YMg9Cu2 (I41/amd) by r²SCAN -> volume-specific absorption cross-section σ_abs/V of a small sphere in H₂O (400–700 nm) 13 μm²/μm³, volume-specific absorption cross-section σ_abs/V of a small sphere in H₂O (700–1350 nm) 2.8 μm²/μm³
Sc6Co7Al16 (Fm-3m) by r²SCAN -> volume-specific absorption cross-section σ_abs/V of a small sphere in H₂O (400–700 nm) 15 μm²/μm³, volume-specific absorption cross-section σ_abs/V of a small sphere in H₂O (700–1350 nm) 6.3 μm²/μm³